DFT results

[DFT-r2SCAN] CoRuIr2 [I4/mmm]: volume-normalized absorption cross section of a small nanosphere in water (400–700 nm) = 6.5 μm²/μm³, volume-normalized absorption cross section of a small nanosphere in water (700–1350 nm) = 2.4 μm²/μm³
[DFT-r2SCAN] Sc2PdZn5 [Cmcm]: volume-normalized absorption cross section of a small nanosphere in water (400–700 nm) = 20 μm²/μm³, volume-normalized absorption cross section of a small nanosphere in water (700–1350 nm) = 4.2 μm²/μm³
[DFT-r2SCAN] LaEuRu4Si4 [P4/mmm]: volume-normalized absorption cross section of a small nanosphere in water (400–700 nm) = 17 μm²/μm³, volume-normalized absorption cross section of a small nanosphere in water (700–1350 nm) = 7.8 μm²/μm³
[DFT-r2SCAN] Ba3Au2Sn4 [C2/m]: volume-normalized absorption cross section of a small nanosphere in water (400–700 nm) = 15 μm²/μm³, volume-normalized absorption cross section of a small nanosphere in water (700–1350 nm) = 5.9 μm²/μm³